At the DFT (r2SCAN) level, TaNb₁₄Al in P4/mmm shows a density of electronic states at ε_F of 1.20 per eV per atom.

At the r²SCAN+rVV10 level, GaPTeS₃ in P1 shows a bulk modulus K of 26 GPa.

According to DFT (r2SCAN), KLi₂F₃ in I4/mmm has a minimum optical phonon frequency ω_min at the Γ point (imaginary modes negative) of 103.5 1/cm, an average electronic part of the relative permittivity of 1.986, a polarization-averaged long-wavelength refractive index of 1.409 and a signed birefringence (n_ε − n_ω) of 0.001.

At the DFT (r2SCAN) level, Sc₃Co₂Si₂ in Pbcm shows a net magnetic moment μ of 0.0 μB/atom.

At the DFT (PBEsol) level, magnesium metagermanate in Cm (remark: doubtful) shows a directional harmonic mean hole mass ⟨1/m_h*⟩⁻¹ of 3.898 m_e.

According to HSE06 + SOC, free carriers (electrons) in Ag₂CuSbS₄ in I4̄2m has a max. power factor/τ (Seebeck magnitude ≥ 100 μV/K, T = 300 K) of 1.5 ×10¹⁰ W/(m K² s) and a max. power factor/τ (Seebeck magnitude ≥ 100 μV/K, T = 600 K) of 13 ×10¹⁰ W/(m K² s).

According to r²SCAN+U, 9R-cesium nickel trifluoride (at 300 K) has a phonon frequency below which 50% of the heat is carried for a grain size of 100 nm of 47 1/cm and a phonon frequency below which 90% of the heat is carried for a grain size of 100 nm of 187 1/cm.

According to DFT (r2SCAN), CoRhSb₂ in P3̄m1 has a CIE 1976 lightness of 75, a color coordinate a* of 2, a b* (CIELAB color) of 10 and a chroma in the CIE L*a*b* colour space of 10.

According to DFT (r2SCAN), Mg₅Pd₄Pt in P4/mmm has a density of states at the Fermi level with spin-orbit coupling of 0.33 per eV per atom.

According to r²SCAN shifted to the HSE06 gap, ordered Cs₀.₅Rb₁.₅OsO₄ in P3̄m1 has a refractive index n (λ → ∞) of 1.78, a high-frequency dielectric constant ε_∞ of 3.19, a real part of the complex refractive index at 589 nm of 1.86, a long-wavelength birefringence of 0.044, a refractive-index anisotropy at 589 nm of 0.041 and a direct absorption onset at α = 1 μm⁻¹ of 2.55 eV.

According to r²SCAN with HSE06 band edges, a N vacancy defect (Vac_N) in ZnAl₂GeN₄ in I4̄2m (in equilibrium with the phases into which the crystal would decompose) has a midgap formation energy of 2.74 eV.

According to DFT (r2SCAN), Ti₂Rh₂BiAs in P4̄m2 has a calculated density of 8.791 g/cm3, a mean NN distance of 2.599 angstrom, a lattice constant a of 4.266 angstrom, a unit-cell parameter c of 6.078 angstrom and an average of the 4 shortest interatomic distances from the Bi site of 2.683 angstrom.

At the r²SCAN+U level, NpCl3 in P63/m shows a minimum Np–Cl interatomic distance of 2.92 angstrom.

At the DFT (r2SCAN) level, the (0001) surface of corundum-type indium(III) sulfide (In termination above 3 S, from the bulk band edges) shows a CBM depth below vacuum of 5.9 eV.

According to DFT (r2SCAN), ScIrB₄ in Pbam has a real part of the dielectric constant at a wavelength of 633 nm of 8.2 and an ε_2 at 633 nm of 12.

According to r²SCAN+rVV10, MgSnAsP in I2₁2₁2₁ has a calculated band gap of 1.4 eV.